Calculated properties

We ran B3LYP on inverse spinel NiFe2O4 (space group Imma) and found that its highest Γ phonon frequency (with NAC) is 687 cm⁻¹.
When tetragonal Fr2PoBr4Cl2 (space group I4/mmm) is calculated with r2SCAN+rVV10, the mean Fr Bader volume is 42.1 Å^3, the mean Po Bader volume is 19.7 Å^3, the mean Br Bader volume is 38.1 Å^3 and the mean Cl Bader volume is 33.6 Å^3.
We ran r2SCAN meta-GGA on LiInS2 (space group Pna21) and found that its ε_inf is 4.58, its ionic dielectric constant is 2.95, its refractive index (RI) is 2.14, its Δn is 0.043, its reflectivity below the band gap is 0.132 and its electronic polarizability αe is 11.9 Å³ per formula unit. In the lab, it shows a refractive index of 2.0703 (single crystal, at 10000 nm, greatest principal value, as-grown).
When orthorhombic La3Ir (space group Pnma) is calculated with r2SCAN meta-GGA, the maximum local moment m_max is 0.07 μB, the magnetization is 0.06 T and the Fermi-level spin polarization magnitude is 2 %.
When a (10-11) film of Pt2PdIn4 (thickness t ≈ 7 Å (ordered-cell indices), Mg substitution at the outermost In sites) is calculated with WC (remark: doubtful), the electronic DOS in a window of about ±0.2 eV centered on the Fermi energy is 0.408 states/eV per atom.
When monoclinic Ru6Al4SiGe (space group C2/m) (uniaxially strained by -1% along [100]) is calculated with SevenNet-0 (machine-learned potential), the V/N is 13.4 Å³ per atom.
We ran r2SCAN+U+rVV10 on monoclinic BiV3O6 (space group P21/c) and found that its maximum local moment m_max is 1.51 μB, its magnetization is 0.00 T and its energy gain of the FM state over the most stable alternative spin configuration is -26 meV per magnetic atom.
When tetragonal Hf2TiPt9 (space group P4/mmm) is calculated with r2SCAN meta-GGA, the density of states at the Fermi energy is 0.12 per eV per atom.
We ran r2SCAN+SOC on holes in monoclinic TiSn9O20 (space group C2/m) and found that its thermopower at 900 K for a doping level of 1e+18 cm⁻³ is 689 μV K⁻¹, its thermopower at 900 K for a doping level of 1e+19 cm⁻³ is 491 μV K⁻¹, its thermopower at 900 K for a doping level of 1e+20 cm⁻³ is 294 μV K⁻¹ and its thermopower at 900 K for a doping level of 1e+21 cm⁻³ is 110 μV K⁻¹.
When Sr2GeO4 (space group Fddd) is calculated with r2SCAN meta-GGA, the constant-volume specific heat capacity at 298 K is 0.447 J g⁻¹ K⁻¹.
When the (010) surface of Pd6NiAl2 (space group Fmmm) (10.3 Å film) is calculated with rev-vdW-DF2, the electronic DOS in a window of about ±0.2 eV centered on the Fermi energy is 0.724 states/eV per atom.
We ran r2SCAN meta-GGA on hexagonal Sc5GaSn3 (space group P63/mcm) and found that its occupation n_3d per Sc atom is 1.9, its occupied Sc 3d band center relative to the Fermi level is -1.53 eV, its occupation n_4s per Ga atom is 1.3, its occupied Ga 4s band center relative to the Fermi level is -6.30 eV, its occupation n_4p per Ga atom is 2.3 and its occupied Ga 4p band center relative to the Fermi level is -2.43 eV.
We ran r2SCAN meta-GGA on B2 LuZn (space group Pm-3m) and found that its density of states at the Fermi energy is 0.63 per eV per atom.
We ran r2SCAN meta-GGA on orthorhombic FeRhPt3 (space group Cmcm) and found that its E_f is -0.23 eV/atom.
When trigonal HgSb2 (space group P-3m1) is calculated with PBEsol+SOC, the λep is 0.72, the proportion of the total e-ph coupling strength λ carried by the three lowest-lying branches is 51 %, the superconducting transition temperature is 2.1 K, the Tc (anisotropic) is 2.2 K, the Tc (McMillan) is 2.3 K and the Tc^AD is 2.4 K.
When monoclinic Ba2CaUO6 (space group P21/c) is calculated with r2SCAN meta-GGA, the mean onsite force constant of the barium atoms is 89 N/m, the mean onsite force constant of the calcium atoms is 150 N/m, the mean onsite force constant of the uranium atoms is 665 N/m and the mean onsite force constant of the oxygen atoms is 135 N/m.
When orthorhombic YScInN3 (space group Imm2) (-1% biaxial strain parallel to (001)) is calculated with PET-OMat-S (machine-learned potential), the V/N is 12.9 Å³ per atom.
When vanadium replacing Ge in thortveitite-type scandium digermanate (space group C2/m) (1-in-6 replacement) is calculated with optB88-vdW, the net spin magnetisation per cell is 1 μB and the highest spin magnetic moment among all atomic sites is 0.857 μB.
When InGaAs2 (100) [zincblende (110)] on SiO2 (100) (I-42d) is calculated with r2SCAN+rVV10 with HSE06 band edges, the valence band step from the substrate to the film is 4.50 eV and the conduction band step from the substrate to the film is -2.77 eV.
When orthorhombic Rb2Ag2SnTe4 (space group Fmm2) is calculated with r2SCAN+rVV10, the Vzz(Rb) is 4.18 ×10²¹ V/m², the EFG asymmetry parameter η at the Rb site is 0.18, the unsigned quadrupole coupling constant (QCC) of Rb is 13.5 MHz, the highest nuclear quadrupole resonance frequency of rubidium is 6.79 MHz, the Vzz(Ag) is -3.49 ×10²¹ V/m² and the EFG asymmetry parameter η at the Ag site is 0.19.
We ran r2SCAN+rVV10 on cubic ammonium bromide (space group P-43m) and found that its energy separation between the two highest valence bands is 0.00 eV.
We ran r2SCAN meta-GGA on orthorhombic HfTaCo (space group Ima2) and found that its E_f is -0.14 eV/atom.
When tetragonal HfPd6Zn (space group P4/mmm) is calculated with r2SCAN meta-GGA, the bulk modulus is 180 GPa.
We ran r2SCAN meta-GGA on triclinic CuZn2WO6 (space group P1) and found that its effective hole mass at 23 degrees from the direction perpendicular to the a–c plane is 3.3 mₑ, its hole effective mass mh* at 20° to the [101] axis is 4.4 mₑ and its hole effective mass mh* at 17° from the (001) normal is 12 mₑ.
We ran r2SCAN+rVV10 on amorphous ZrO2-SrO-Al2O3 (molar ratio 71.7:19.6:8.7) (remark: a learned potential made the glass) and found that its density ρ is 4.93 g/cm3.
When CrRh4Pt4 (space group I4/mmm) is calculated with r2SCAN meta-GGA, the bulk modulus is 250 GPa.
When tetragonal Ca2Ni4Ge3P (space group P-4m2) is calculated with r2SCAN meta-GGA, the plasma energy ħω_p is 4.52 eV, the √⟨v_F²⟩ is 4.96 ×10⁵ m/s, the resistivity–mean free path product (ρλ) is 12.6 ×10⁻¹⁶ Ω m², the lowest plasma frequency ωp is 2.32 eV, the ωp,max is 5.29 eV and the ρλ product along the best axis is 9.07 ×10⁻¹⁶ Ω m².
We ran r2SCAN meta-GGA on trigonal Cs3Ag(SeO4)2 (space group P-3m1) and found that its average electron effective mass is 0.52 mₑ.
We ran r2SCAN meta-GGA on Ti5IrPd4 (space group P4/mmm) and found that its mean Bader charge on titanium atoms is 1.32 e, its mean Bader charge on iridium atoms is -1.61 e and its mean Bader charge on palladium atoms is -1.24 e.
When orthorhombic LaSbTe (space group Pnma) is calculated with r2SCAN+rVV10, the V/N is 31.4 Å³ per atom.
We ran r2SCAN+rVV10 with HSE06 band edges on P-6m2 TaN(10-10) on R-3m B6P(10-11) (remark: this method failed a lab check: a barrier's change between two metals on one substrate) and found that its ΦBn is 0.65 eV and its ΦBp is 2.55 eV.
When monoclinic MgAu2HfS4 (space group C2/c) is calculated with HSEsol (remark: without LO-TO splitting), the highest Γ-point phonon frequency is 441 cm⁻¹.